First-principles data

[r2SCAN] MnAl2SeS3 [P1], at 600 K: 100 × F_cubic/F_harmonic at classical thermal displacements = 26, % of heat-carrying phonon scattering from 4ph processes = 14, coherences' conductivity κC as a percentage of total lattice thermal conductivity = 3
[r2SCAN] disodium tetrasulfide [I4̄2d], for T = 300 K: 100 × F_cubic/F_harmonic at classical thermal displacements = 26, % of heat-carrying phonon scattering from 4ph processes = 20, coherences' conductivity κC as a percentage of total lattice thermal conductivity = 50
[r²SCAN+U] Sr₂MnTaO₆ [P2₁/c], for T = 600 K: 100 × F_cubic/F_harmonic at classical thermal displacements = 20, % of heat-carrying phonon scattering from 4ph processes = 18, coherences' conductivity κC as a percentage of total lattice thermal conductivity = 39
[r2SCAN] Mg₃SeS₂ [Cc], for T = 300 K: 100 × F_cubic/F_harmonic at classical thermal displacements = 21, % of heat-carrying phonon scattering from 4ph processes = 8
[r2SCAN] zinc germanium dinitride [P2₁/c], for T = 300 K: 100 × F_cubic/F_harmonic at classical thermal displacements = 14, % of heat-carrying phonon scattering from 4ph processes = 4, coherences' conductivity κC as a percentage of total lattice thermal conductivity = 1
[r2SCAN] Ca₆GeO₈ [Fm3̄m], for T = 300 K: 100 × F_cubic/F_harmonic at classical thermal displacements = 15, % of heat-carrying phonon scattering from 4ph processes = 4, coherences' conductivity κC as a percentage of total lattice thermal conductivity = 6
[r²SCAN+rVV10] Sr₂MgP₂ [Cmc2₁], for T = 600 K: 100 × F_cubic/F_harmonic at classical thermal displacements = 23, % of heat-carrying phonon scattering from 4ph processes = 8, coherences' conductivity κC as a percentage of total lattice thermal conductivity = 10
[r2SCAN] Dy₃ReO₇ [C222₁], for T = 600 K: 100 × F_cubic/F_harmonic at classical thermal displacements = 21, % of heat-carrying phonon scattering from 4ph processes = 20, coherences' conductivity κC as a percentage of total lattice thermal conductivity = 39
[r2SCAN] BaB₂S₆ [Cmce], for T = 600 K: 100 × F_cubic/F_harmonic at classical thermal displacements = 22, % of heat-carrying phonon scattering from 4ph processes = 22, coherences' conductivity κC as a percentage of total lattice thermal conductivity = 26
[r²SCAN+U] Fe(PO₄)F [C2/c], for T = 300 K: 100 × F_cubic/F_harmonic at classical thermal displacements = 19, % of heat-carrying phonon scattering from 4ph processes = 16, coherences' conductivity κC as a percentage of total lattice thermal conductivity = 9
[r2SCAN] Sr2YGaS5 [Cmc21], at 600 K: 100 × F_cubic/F_harmonic at classical thermal displacements = 28, % of heat-carrying phonon scattering from 4ph processes = 15, coherences' conductivity κC as a percentage of total lattice thermal conductivity = 19
[r2SCAN] MgSbAsO₆ [P3̄1c], for T = 600 K: 100 × F_cubic/F_harmonic at classical thermal displacements = 16, % of heat-carrying phonon scattering from 4ph processes = 7, coherences' conductivity κC as a percentage of total lattice thermal conductivity = 9
[r2SCAN] Sr₃Ga₃N₅ [P1̄], for T = 600 K: 100 × F_cubic/F_harmonic at classical thermal displacements = 23, % of heat-carrying phonon scattering from 4ph processes = 13, coherences' conductivity κC as a percentage of total lattice thermal conductivity = 25
[r2SCAN] HfTi₂Ni₃PdAs₄ [Pm], for T = 600 K: 100 × F_cubic/F_harmonic at classical thermal displacements = 25, % of heat-carrying phonon scattering from 4ph processes = 6, coherences' conductivity κC as a percentage of total lattice thermal conductivity = 9
[r2SCAN] MgSiAsP [Cc], for T = 300 K: 100 × F_cubic/F_harmonic at classical thermal displacements = 16, % of heat-carrying phonon scattering from 4ph processes = 6, coherences' conductivity κC as a percentage of total lattice thermal conductivity = 0.00
[r2SCAN] CuInSiS₄ [I4̄], for T = 300 K: 100 × F_cubic/F_harmonic at classical thermal displacements = 18, % of heat-carrying phonon scattering from 4ph processes = 16, coherences' conductivity κC as a percentage of total lattice thermal conductivity = 1
[r2SCAN] HfFeRuSn [F4̄3m], for T = 300 K: 100 × F_cubic/F_harmonic at classical thermal displacements = 12, % of heat-carrying phonon scattering from 4ph processes = 5, coherences' conductivity κC as a percentage of total lattice thermal conductivity = 0.00
[r2SCAN] NdHo₃S₆ [P2₁/m], for T = 300 K: 100 × F_cubic/F_harmonic at classical thermal displacements = 17, % of heat-carrying phonon scattering from 4ph processes = 5, coherences' conductivity κC as a percentage of total lattice thermal conductivity = 6
[r²SCAN+rVV10] molybdenum sulfoselenide [P3̄m1], for T = 600 K: 100 × F_cubic/F_harmonic at classical thermal displacements = 16, % of heat-carrying phonon scattering from 4ph processes = 4, coherences' conductivity κC as a percentage of total lattice thermal conductivity = 0.00
[r2SCAN] Ca₂NbWN₅ [Cmc2₁], for T = 300 K: 100 × F_cubic/F_harmonic at classical thermal displacements = 15, % of heat-carrying phonon scattering from 4ph processes = 4, coherences' conductivity κC as a percentage of total lattice thermal conductivity = 8
[r2SCAN] LaRhTeO₆ [P3̄1c], for T = 300 K: 100 × F_cubic/F_harmonic at classical thermal displacements = 13, % of heat-carrying phonon scattering from 4ph processes = 4, coherences' conductivity κC as a percentage of total lattice thermal conductivity = 4
[r²SCAN+rVV10] MnAsS₄ [C2/m], for T = 600 K: 100 × F_cubic/F_harmonic at classical thermal displacements = 22, % of heat-carrying phonon scattering from 4ph processes = 9, coherences' conductivity κC as a percentage of total lattice thermal conductivity = 2
[r²SCAN+rVV10] HgGaSbTe [R3m], at 300 K: 100 × F_cubic/F_harmonic at classical thermal displacements = 21, % of heat-carrying phonon scattering from 4ph processes = 30, coherences' conductivity κC as a percentage of total lattice thermal conductivity = 4
[r²SCAN+U] MgFeF6 [P-1], at 300 K: 100 × F_cubic/F_harmonic at classical thermal displacements = 20, % of heat-carrying phonon scattering from 4ph processes = 13, coherences' conductivity κC as a percentage of total lattice thermal conductivity = 11